Simulation summary

formula; functional; remark; calculated insulator band gap [eV]
La0.6Hf0.4O1.7/InAlAs2 stack; dielectric-dependent PBE0; "a learned potential made the glass; this method failed its lab check"; 5.669
La0.6Sc0.4O1.5/SiGe stack; dielectric-dependent PBE0; "a learned potential made the glass; this method failed its lab check"; 5.372